{"formula": "Li6Sr3Ta2O11 (lithium strontium tantalum oxide)", "sg": "Pmma", "xc": "r2SCAN shifted to the HSE06 gap", "direct absorption edge (α = 1 μm⁻¹) [eV]": 6.20, "calculated E_onset − E_g [eV]": 0.40, "direct absorption edge (α = 10 μm⁻¹) [eV]": 6.48, "direct optical absorption coefficient α at λ = 589 nm [per μm]": 0.00, "ideal solar conversion efficiency of a 0.5 micron thick PV cell without phonon-assisted absorption [%]": 0.0}
{"formula": "Ca10O26P6", "sg": "P-3", "xc": "r2SCAN shifted to the HSE06 gap", "direct absorption edge (α = 1 μm⁻¹) [eV]": 6.82, "calculated E_onset − E_g [eV]": 1.73, "direct absorption edge (α = 10 μm⁻¹) [eV]": 7.71, "direct optical absorption coefficient α at λ = 589 nm [per μm]": 0.00, "ideal solar conversion efficiency of a 0.5 micron thick PV cell without phonon-assisted absorption [%]": 0.0}
{"formula": "Na6Zn(SO4)4·2H2O", "sg": "P-1", "xc": "r2SCAN shifted to the HSE06 gap", "direct absorption edge (α = 1 μm⁻¹) [eV]": 8.06, "calculated E_onset − E_g [eV]": 1.01, "direct absorption edge (α = 10 μm⁻¹) [eV]": 9.05, "direct optical absorption coefficient α at λ = 589 nm [per μm]": 0.00, "ideal solar conversion efficiency of a 0.5 micron thick PV cell without phonon-assisted absorption [%]": 0.0}
{"formula": "Rb3GdV2O8 (rubidium gadolinium vanadium oxide)", "sg": "P-3m1", "xc": "r2SCAN shifted to the HSE06 gap", "direct absorption edge (α = 1 μm⁻¹) [eV]": 5.06, "calculated E_onset − E_g [eV]": 0.12, "direct absorption edge (α = 10 μm⁻¹) [eV]": 5.33, "direct optical absorption coefficient α at λ = 589 nm [per μm]": 0.00, "ideal solar conversion efficiency of a 0.5 micron thick PV cell without phonon-assisted absorption [%]": 0.0}
{"formula": "CsNaAc2O4 (cesium sodium actinium oxide)", "sg": "Cmcm", "xc": "r2SCAN shifted to the HSE06 gap", "direct absorption edge (α = 1 μm⁻¹) [eV]": 4.69, "calculated E_onset − E_g [eV]": 0.38, "direct absorption edge (α = 10 μm⁻¹) [eV]": 5.22, "direct optical absorption coefficient α at λ = 589 nm [per μm]": 0.00, "ideal solar conversion efficiency of a 0.5 micron thick PV cell without phonon-assisted absorption [%]": 0.0}
{"formula": "Ba2LaBiO6", "sg": "C2/m", "xc": "r2SCAN shifted to the HSE06 gap", "direct absorption edge (α = 1 μm⁻¹) [eV]": 4.01, "calculated E_onset − E_g [eV]": 0.51, "direct absorption edge (α = 10 μm⁻¹) [eV]": 4.31, "direct optical absorption coefficient α at λ = 589 nm [per μm]": 0.00, "ideal solar conversion efficiency of a 0.5 micron thick PV cell without phonon-assisted absorption [%]": 0.0}
{"formula": "Cs2O2", "sg": "Immm", "xc": "r2SCAN+rVV10 shifted to the HSE06 gap", "direct absorption edge (α = 1 μm⁻¹) [eV]": 3.69, "calculated E_onset − E_g [eV]": 0.46, "direct absorption edge (α = 10 μm⁻¹) [eV]": 4.38, "direct optical absorption coefficient α at λ = 589 nm [per μm]": 0.00, "ideal solar conversion efficiency of a 0.5 micron thick PV cell without phonon-assisted absorption [%]": 1.2}
{"formula": "Pm3AuO6", "sg": "P-1", "xc": "r2SCAN shifted to the HSE06 gap", "remark": "4f levels left out", "direct absorption edge (α = 1 μm⁻¹) [eV]": 3.70, "calculated E_onset − E_g [eV]": 0.25, "direct absorption edge (α = 10 μm⁻¹) [eV]": 4.21, "direct optical absorption coefficient α at λ = 589 nm [per μm]": 0.00, "ideal solar conversion efficiency of a 0.5 micron thick PV cell without phonon-assisted absorption [%]": 0.7}
{"formula": "84R-SiC", "xc": "r2SCAN shifted to the HSE06 gap", "direct absorption edge (α = 1 μm⁻¹) [eV]": 4.64, "calculated E_onset − E_g [eV]": 1.77, "direct absorption edge (α = 10 μm⁻¹) [eV]": 5.38, "direct optical absorption coefficient α at λ = 589 nm [per μm]": 0.00, "ideal solar conversion efficiency of a 0.5 micron thick PV cell without phonon-assisted absorption [%]": 0.0}
{"formula": "SrZr4As6O24", "sg": "R-3", "xc": "r2SCAN shifted to the HSE06 gap", "direct absorption edge (α = 1 μm⁻¹) [eV]": 6.43, "calculated E_onset − E_g [eV]": 0.03, "direct absorption edge (α = 10 μm⁻¹) [eV]": 6.87, "direct optical absorption coefficient α at λ = 589 nm [per μm]": 0.00, "ideal solar conversion efficiency of a 0.5 micron thick PV cell without phonon-assisted absorption [%]": 0.0}
{"formula": "Cs2RbCd2F7", "sg": "I4/mmm", "xc": "r2SCAN shifted to the HSE06 gap", "direct absorption edge (α = 1 μm⁻¹) [eV]": 7.02, "calculated E_onset − E_g [eV]": 1.30, "direct absorption edge (α = 10 μm⁻¹) [eV]": 7.51, "direct optical absorption coefficient α at λ = 589 nm [per μm]": 0.00, "ideal solar conversion efficiency of a 0.5 micron thick PV cell without phonon-assisted absorption [%]": 0.0}
{"formula": "VP4O12", "sg": "C2/c", "xc": "r2SCAN+U shifted to the HSE06 gap", "direct absorption edge (α = 1 μm⁻¹) [eV]": 3.24, "calculated E_onset − E_g [eV]": 0.07, "direct absorption edge (α = 10 μm⁻¹) [eV]": 3.88, "direct optical absorption coefficient α at λ = 589 nm [per μm]": 0.00, "ideal solar conversion efficiency of a 0.5 micron thick PV cell without phonon-assisted absorption [%]": 0.8}
{"formula": "Rb2SrCaBr6", "sg": "P21/c", "xc": "r2SCAN+rVV10 shifted to the HSE06 gap", "direct absorption edge (α = 1 μm⁻¹) [eV]": 5.92, "calculated E_onset − E_g [eV]": 0.03, "direct absorption edge (α = 10 μm⁻¹) [eV]": 6.55, "direct optical absorption coefficient α at λ = 589 nm [per μm]": 0.00, "ideal solar conversion efficiency of a 0.5 micron thick PV cell without phonon-assisted absorption [%]": 0.0}
{"formula": "NaLi2MnO4 (sodium lithium manganese oxide)", "sg": "Pmn2_1", "xc": "r2SCAN+U shifted to the HSE06 gap", "direct absorption edge (α = 1 μm⁻¹) [eV]": 3.68, "calculated E_onset − E_g [eV]": 0.05, "direct absorption edge (α = 10 μm⁻¹) [eV]": 3.81, "direct optical absorption coefficient α at λ = 589 nm [per μm]": 0.00, "ideal solar conversion efficiency of a 0.5 micron thick PV cell without phonon-assisted absorption [%]": 0.6}
{"formula": "CsScSe2O6", "sg": "Pnma", "xc": "r2SCAN shifted to the HSE06 gap", "direct absorption edge (α = 1 μm⁻¹) [eV]": 5.90, "calculated E_onset − E_g [eV]": 0.05, "direct absorption edge (α = 10 μm⁻¹) [eV]": 5.99, "direct optical absorption coefficient α at λ = 589 nm [per μm]": 0.00, "ideal solar conversion efficiency of a 0.5 micron thick PV cell without phonon-assisted absorption [%]": 0.0}
{"formula": "C6H14F4HfN2O2", "sg": "C2/c", "xc": "r2SCAN+rVV10 shifted to the HSE06 gap", "direct absorption edge (α = 1 μm⁻¹) [eV]": 6.17, "calculated E_onset − E_g [eV]": 0.00, "direct absorption edge (α = 10 μm⁻¹) [eV]": 6.19, "direct optical absorption coefficient α at λ = 589 nm [per μm]": 0.00, "ideal solar conversion efficiency of a 0.5 micron thick PV cell without phonon-assisted absorption [%]": 0.0}